Computed values

## B2 RhGa (Pm-3m)
optB88-vdW results
a-axis length: 3.039 angstrom
lab value: a = 3.006 Å (B2)

## KNaNdTaO5 (P4/nmm), electrons
r2SCAN with spin–orbit coupling results
Seebeck coefficient S at T = 600 K and doping concentration 1e+18 cm⁻³: -576 μV K⁻¹
Seebeck coefficient S at T = 600 K and doping concentration 1e+19 cm⁻³: -379 μV K⁻¹
Seebeck coefficient S at T = 600 K and doping concentration 1e+20 cm⁻³: -190 μV K⁻¹
Seebeck coefficient S at T = 600 K and doping concentration 1e+21 cm⁻³: -49 μV K⁻¹

## tetragonal TbPO4, point defect Zr_Tb
DFT-HSE06 results
remark: 4f levels left out
(1+/0) CTL above the VBM: 5.01 eV
(1+/0) CTL below the CBM: 2.87 eV
(0/1-) CTL above the VBM: 7.14 eV
(0/1-) CTL below the CBM: 0.74 eV

## cubic Si3As4 (P-43m, #215)
DFT-r2SCAN results
remark: signs depend on the cell's orientation
electro-optic coefficient r41: -3.74 pm/V

## Ba2Sr3LaCa6 (I4mm)
DFT-r2SCAN results
electronic density of states near the Fermi level (within about 0.4 eV): 1.437 states/eV per atom
Γ-point frequency of the computational cell's topmost phonon branch: 141.5 cm-1

## LiTi3N4 (C2/m)
DFT-r2SCAN results
total magnetic moment per atom: 0.0 Bohr magnetons per atom

## orthorhombic TeO2 (Fdd2, #43)
PET-OMAD-S (machine-learned potential) results
lowest optical-branch frequency at the BZ center (negative for an imaginary mode): 140.2 cm-1

## hexagonal Li2O2 (P-62m, #189), point defect F_O, Wyckoff site 4h, x = 1/3, y = 2/3, z = 0.19
DD-RSH-CAM results
remark: further charges may be stable
(0/1-) CTL above the VBM: 2.39 eV
(0/1-) CTL below the CBM: 4.92 eV

## tetragonal BaZrN2 (P4/nmm, #129), point defect La_Ba
r2SCAN with HSE06 band edges results
remark: further charges may be stable
(1+/0) CTL below the CBM: 0.00 eV

## tetragonal FeNi2MgN (P4/mmm, #123)
DFT-PBEsol results
total magnetic moment per atom: 0.2 Bohr magnetons per atom

## triclinic C8H11NO2S (P-1, #2)
r2SCAN+rVV10 results
energy above the convex hull: 178 meV/atom
energy of cohesion: 4.62 eV per atom
ρ: 1.49 g cm⁻³

## rhombohedral Ca3Ag2Al7 (R-3m, #166), point defect Cd_Ag, 1 out of 8
DFT-HSE06 results
substitution energy E_sub: 0.4 eV

## monoclinic C10H9BrO3 (P2_1, #4)
r2SCAN+rVV10 shifted to the HSE06 gap results
RI (long-wavelength limit): 1.72
high-frequency dielectric constant: 2.97
index of refraction n for 589 nm light: 1.76
birefringence Δn at long wavelengths: 0.066
double refraction for 589 nm light: 0.074
Abbe's number: 27

## tetragonal Cd5OS4 (I-4m2, #119)
DFT-HSE06 results
high-frequency dielectric constant: 5.26
refractive index: 2.29
birefringence δ: 0.022
sub-gap reflectivity R: 0.154
electronic contribution to the polarizability: 32.4 Å³ per formula unit

## YB3O6 (Ibam), Mg on Y's site
DFT-HSE06 results
remark: further charges may be stable
(0/1-) CTL above the VBM: 0.63 eV
(0/1-) CTL below the CBM: 6.30 eV

## tetragonal Sc8Ti (I4/mmm, #139)
DFT-r2SCAN results
volume: 24 Å^3/atom